DFT results

AlAsSiS [P3m1] by HSE06+D3 -> strong-absorption onset (α = 10 μm⁻¹) 3.264 eV, R at 589 nm 22.67 %, refractive index n (λ = 589 nm) 2.818, optical extinction coefficient at a wavelength of 589 nm 0.000, refractive index n (λ = 193 nm) 2.301, optical extinction coefficient at a wavelength of 193 nm 1.978
HfZr3O8 [I-42m] by PBEsol -> strong-absorption onset (α = 10 μm⁻¹) 4.483 eV, R at 589 nm 17.60 %, refractive index n (λ = 589 nm) 2.446, optical extinction coefficient at a wavelength of 589 nm 0.000, refractive index n (λ = 193 nm) 2.699, optical extinction coefficient at a wavelength of 193 nm 1.024
silver pyrosilicate (Ag6Si2O7) [P2/c], uniaxially strained by -1.5% along [010] by PBEsol -> strong-absorption onset (α = 10 μm⁻¹) 1.709 eV, R at 589 nm 22.26 %, refractive index n (λ = 589 nm) 2.598, optical extinction coefficient at a wavelength of 589 nm 0.650, refractive index n (λ = 193 nm) 1.874, optical extinction coefficient at a wavelength of 193 nm 0.975
vanadium pentasulfide (V2S5) [Pmmn] by MVS -> strong-absorption onset (α = 10 μm⁻¹) 1.113 eV, R at 589 nm 26.58 %, refractive index n (λ = 589 nm) 3.033, optical extinction coefficient at a wavelength of 589 nm 0.508, refractive index n (λ = 193 nm) 1.110, optical extinction coefficient at a wavelength of 193 nm 1.403
In5Ga3N8 [C222] by r2SCAN -> strong-absorption onset (α = 10 μm⁻¹) 3.235 eV, R at 589 nm 26.00 %, refractive index n (λ = 589 nm) 3.070, optical extinction coefficient at a wavelength of 589 nm 0.174, refractive index n (λ = 193 nm) 2.169, optical extinction coefficient at a wavelength of 193 nm 2.614
SeO2 [P42/mbc], +4.5% shear strain between [110] and [001] by rev-vdW-DF2 -> strong-absorption onset (α = 10 μm⁻¹) 3.765 eV, R at 589 nm 16.27 %, refractive index n (λ = 589 nm) 2.352, optical extinction coefficient at a wavelength of 589 nm 0.000, refractive index n (λ = 193 nm) 1.529, optical extinction coefficient at a wavelength of 193 nm 1.368 [measured: unstrained SeO2 (P42/mbc): refractive index = 1.76 (at 589 nm)]